{"formula": "HfPdPtCu", "sg": "I-4m2", "xc": "r2SCAN", "wavelength of the dip in reflectivity [nm]": 560, "R at the reflectance dip [%]": 49}
{"formula": "Ba2PdGa5", "sg": "Cmcm", "xc": "r2SCAN", "wavelength of the dip in reflectivity [nm]": 440, "R at the reflectance dip [%]": 51}